Computed values

Formula	Symmetry	Functional	Result
TaMo3CN3	P3m1	r2SCAN meta-GGA	conventional cell volume 82.28 Å³; number of formula units Z 1; volume per atom 10.28 Å³
ScSi3	Pm-3m	optB86b-vdW	conventional cell volume 62.22 Å³; number of atoms in the cell 4
Mo2IrPt5	Amm2	PET-OMat-S (machine-learned potential)	conventional cell volume 245.9 Å³; number of formula units Z 2
Pt2P3N	P2_1	r2SCAN meta-GGA	conventional cell volume (12 atoms) 170.4 Å³
Sn2Ge7Si3	P3m1	HSE06 hybrid DFT	conventional cell volume (12 atoms) 288.2 Å³
IrCo4Al7	Pmmm	SevenNet-l3i5 (machine-learned potential)	conventional cell volume (12 atoms) 178.7 Å³; volume per atom 14.89 Å³
ScBr2I	C2/m	HSE06+D3	conventional cell volume 556.6 Å³; number of formula units Z 4
CaCuSe2	P4/mmm	SevenNet-l3i5 (machine-learned potential)	conventional cell volume (4 atoms) 92.61 Å³; volume per atom 23.15 Å³
GaBNAs	P3m1	rev-vdW-DF2	conventional cell volume 56.96 Å³; number of formula units Z 1
CsTlPdSe2	Imm2	DFT (PBEsol)	conventional cell volume (Z = 2) 290.9 Å³
TiSi2O6	C222	rigid-ion Morse (force field)	conventional cell volume (Z = 2) 279.3 Å³; volume per atom 15.52 Å³
MnS2	P-3m1	r2SCAN+rVV10	conventional cell volume (Z = 1) 54.69 Å³; volume per atom 18.23 Å³
LiAgS	Cmme	MACE-MPA-0 (machine-learned potential)	conventional cell volume (12 atoms) 237.6 Å³
Hf6Sc2In	Immm	DFT (PBEsol)	conventional cell volume (Z = 2) 388.4 Å³
Sc3Cu4Zn2	C2/m	r2SCAN meta-GGA	conventional cell volume (Z = 2) 290.0 Å³
Cu3TaTe4	P-43m	PET-MAD-S 1.6 (machine-learned potential)	conventional cell volume 211.9 Å³; number of atoms in the cell 8
La3Ni2Ge2	Immm	DFT (PBEsol)	conventional cell volume (14 atoms) 318.6 Å³
Ho2Au	I4/mmm	r2SCAN meta-GGA	conventional cell volume 154.3 Å³; number of formula units Z 2; volume per atom 25.72 Å³
ZrTi2Mo2N5	C2/m	r2SCAN meta-GGA	conventional cell volume 205.4 Å³; number of formula units Z 2
AgNi2In	P4/mmm	DFT (PBE)	conventional cell volume (Z = 1) 59.36 Å³
rhombohedral CsPbF3	-	HSE06 hybrid DFT	conventional cell volume (hexagonal axes, 30 atoms) 684.3 Å³; volume per atom 22.81 Å³
Ti3MoN2	C2	DFT (PBE)	conventional cell volume (Z = 2) 150.7 Å³
HfAu4Al2	R-3m	r2SCAN meta-GGA	conventional cell volume (hexagonal axes, Z = 3) 381.1 Å³
ScMo2Al2In2	Imm2	HISS	conventional cell volume 251.8 Å³; number of atoms in the cell 14
HfTiTaN3	P3m1	DFT (PBE)	conventional cell volume 64.45 Å³; number of formula units Z 1; volume per atom 10.74 Å³
Ge3SiC4	Pm	PET-OMAD-S (machine-learned potential)	conventional cell volume 96.30 Å³; number of formula units Z 1; volume per atom 12.04 Å³
Ba4SrZn5	P4/mmm	DFT (PBEsol)	conventional cell volume 309.4 Å³; number of formula units Z 1
Nb3Se4	P6_3/m	r2SCAN meta-GGA	conventional cell volume (14 atoms) 308.6 Å³
HfAu2	I4/mmm	r2SCAN+rVV10	conventional cell volume 108.6 Å³; number of formula units Z 2
MgCu3B	Amm2	HSE06 hybrid DFT	conventional cell volume (Z = 2) 127.3 Å³; volume per atom 12.73 Å³
HgB2CGe	Pmn2_1	rev-vdW-DF2	conventional cell volume (10 atoms) 149.6 Å³
Al2Te2ClBr	Cm	PBEsol+D3(BJ)-ATM	conventional cell volume 349.6 Å³; number of formula units Z 2